1. orthorhombic Lu2S2Te (Immm): PET-OMat-S (machine-learned potential) unit cell volume (10 atoms) 284.4 Å³
2. Al4SiGe3P4 (Cm): r²SCAN+SOC unit cell volume 508.4 Å³, number of atoms in the cell 24
3. AgCuAl2O4 (P-6m2): rMS-RPBEl unit cell volume (8 atoms) 86.00 Å³
4. orthorhombic Sn3GeO8 (Immm): r2SCAN unit cell volume 273.2 Å³, number of formula units Z 2, volume per atom 11.39 Å³
5. rhombohedral BaTa2O3(AsO4)2 (R-3m): r2SCAN unit cell volume (hexagonal axes, Z = 3) 746.4 Å³
6. monoclinic Ti3Ni4P4 (Pm): r2SCAN unit cell volume (Z = 1) 143.9 Å³
7. orthorhombic CsLi2P (Pmmn): PBEsol unit cell volume (Z = 2) 193.7 Å³
8. double perovskite Ba2ScNbO6 (Fm-3m): r2SCAN unit cell volume (40 atoms) 559.2 Å³, volume per atom 13.98 Å³
9. orthorhombic Zn2Ni2O5 (Cmm2): r²SCAN+U unit cell volume 1426 Å³, number of formula units Z 16
10. monoclinic Li2CeThSe4 (P2/m): r2SCAN unit cell volume (8 atoms) 198.6 Å³
11. hexagonal CaSiTeO6 (P-6c2): r2SCAN unit cell volume (Z = 2) 214.4 Å³
12. scheelite-type CaWO4: PBE unit cell volume 324.5 Å³, number of atoms in the cell 24
13. trigonal ordered SnSe0.25S1.75 (P3m1): r²SCAN+D3(BJ) unit cell volume 281.4 Å³, number of atoms in the cell 12
14. Co4SiGe (Pmn21): r2SCAN (remark: doubtful) unit cell volume 130.8 Å³, number of formula units Z 2
15. antiperovskite MgCo3C (Pm-3m): r2SCAN unit cell volume 53.45 Å³, number of atoms in the cell 5
16. Ba2LaWO6 (P4/mnc): r2SCAN unit cell volume (Z = 2) 320.2 Å³